Computed values

| crystal | space group | method | remark | result |
|---|---|---|---|---|
| amorphous Si$_{11}$S$_{50}$Se$_{39}$ | - | r²SCAN+rVV10 | a learned potential made the glass | density ρ 2.852 g/cm³; modulus of elasticity in tension 9.592 GPa; mean coordination number (MCN) 2.217; mean bond length 2.197 angstrom; E$_{form}$ -0.114 eV per atom |
| amorphous Ge41Te59 | - | r²SCAN+rVV10 | a learned potential made the glass | density ρ 5.516 g/cm³; modulus of elasticity in tension 26.979 GPa; mean coordination number (MCN) 2.840; mean bond length 2.704 angstrom; E$_{form}$ 0.055 eV per atom |
| ZnMo$_{2}$O$_{7}$ | P$\bar{1}$ | r²SCAN | - | density ρ 4.78 g/cm³; decomposition energy ΔE$_{d}$ (compound minus competing phases) 81 meV per atom; cohesion energy 5.20 eV per atom |
| amorphous Ge$_{38.1}$Sb$_{9.52}$Te$_{52.38}$ | - | r²SCAN+rVV10 | a learned potential made the glass | density ρ 5.60 g/cm³ |
| ordered LiAlTe$_{1.5}$Se$_{0.5}$ | C2 | HSE06 | - | density ρ 3.906 g/cm³; avg. NN distance r$_{NN}$ 2.532 angstrom; lattice parameter a 12.98 angstrom; unit-cell parameter b 6.295 angstrom; lattice parameter c 6.198 angstrom; lattice parameter β (conventional cell) 117.2 ° |
| Ho6Mn23 | Fm-3m | r²SCAN | - | density ρ 7.35 g/cm³; decomposition energy ΔE$_{d}$ (compound minus competing phases) -35 meV per atom; total density of states (TDOS) at E$_{F}$ 0.43 per eV per atom |
| V$_{2}$S$_{9}$ | C2/c | r²SCAN+rVV10 | - | density ρ 2.80 g/cm³ |
| amorphous Sb15Se85 | - | r²SCAN+rVV10 | a learned potential made the glass | density ρ 4.58 g/cm³ |